Calculated properties

At the BEEF-vdW level, the Mn-Fe-Ga compound Mn2FeGa in P4/mmm, no. 123 (remark: doubtful) shows a conventional cell volume (Z = 1) of 50.36 Å³. According to MACE-MPA-0 (machine-learned potential), ordered Mg0.75Zn0.25S in R3m, no. 160 has a cell volume (hexagonal axes, 24 atoms) of 539.1 Å³. At the WC level, Sc2ZrGaO in P4/mmm shows a cell volume V of 81.10 Å³, a number of atoms in the cell of 5 and a volume per atom of 16.22 Å³. According to SCAN+rVV10, Zr3S2Se4 in P-3m1 has a cell volume V of 223.1 Å³ and a number of atoms in the cell of 9. According to DFT-PBE, the scandium indium aluminum nitride Sc2In3AlN6 in Pmmm, no. 47 has a cell volume (12 atoms) of 141.9 Å³. According to r2SCAN+D3, SbSeOF7 in P1, no. 1 has a cell volume V (10 atoms) of 150.7 Å³. According to DFT (r2SCAN), TcSi in P213 has a unit cell volume (Z = 4) of 106.8 Å³. At the DFT (r2SCAN) level, the Ta-Pd-Al compound TaPd2Al in P4/mmm, no. 123 shows a cell volume of 60.24 Å³ and a number of atoms in the cell of 4. According to HSE06+D3, the barium hafnium sulfide Ba2HfS4 in I4/mmm, no. 139 has a cell volume V (Z = 2) of 370.3 Å³. According to OFR2, the Nb-Mo-Al-Sn compound Nb3Mo3AlSn in R3, no. 146 has a volume of the conventional unit cell (hexagonal axes) of 399.4 Å³ and a number of formula units Z of 3. At the MACE-MPA-0 (machine-learned potential) level, the La-Ca-Au compound La3CaAu in Pm-3m, no. 221 shows a volume of the conventional unit cell of 207.3 Å³ and a number of atoms in the cell of 5. According to DFT (r2SCAN), GdIn3O6 in Ia-3 has a cell volume V (Z = 8) of 1104 Å³. At the r2SCAN+U level, the manganese scandium oxide Mn2ScO4 in Imma, no. 74 shows a unit cell volume of 329.8 Å³, a number of formula units Z of 4 and a volume per atom of 11.78 Å³. At the DFT (r2SCAN) level, the Ca-Rh-Pd compound Ca4RhPd in C2/c, no. 15 shows a unit cell volume of 659.0 Å³ and a number of atoms in the cell of 24. According to PET-OMat-S (machine-learned potential), the Hf-Cd-Ag compound Hf6CdAg5 in Cmm2, no. 35 has a volume of the unit cell (Z = 2) of 478.2 Å³ and a volume per atom of 19.93 Å³. According to PET-OMAD-S (machine-learned potential), ordered Ba0.5Sr1.5NBr in Pm, no. 6 has a cell volume of 199.6 Å³, a number of atoms in the cell of 8 and a volume per atom of 24.95 Å³. At the DFT (r2SCAN) level, the indium gallium aluminum arsenide In2GaAlAs4 in Amm2, no. 38 shows a unit cell volume of 408.1 Å³ and a number of formula units Z of 2. At the r2SCAN+rVV10 level, the lithium aluminum carbide LiAlC in F-43m, no. 216 shows a conventional cell volume (12 atoms) of 116.8 Å³. At the DFT (r2SCAN) level, Cd4S3Te in Cm shows a cell volume V (16 atoms) of 443.0 Å³. According to DFT (r2SCAN), the lanthanum yttrium sulfide La3Y5S8 in R-3m, no. 166 has a volume of the conventional unit cell (hexagonal axes, Z = 3) of 1091 Å³ and a volume per atom of 22.72 Å³. At the hybrid DFT (HSE06) level, Cd2ZnO3 in Imm2 shows a volume of the conventional unit cell of 176.4 Å³ and a number of atoms in the cell of 12. At the hybrid DFT (HSE06) level, Bi7SbSi6O24 in R3, no. 146 shows a cell volume (hexagonal axes) of 1668 Å³ and a number of formula units Z of 3. At the DFT-PBEsol level, the sodium telluride Na2Te5 in C2/m, no. 12 shows a volume of the unit cell of 451.5 Å³ and a number of atoms in the cell of 14. At the r2SCAN+rVV10 level, stannite Ag2CdGeSe4 shows a unit cell volume (Z = 2) of 416.6 Å³.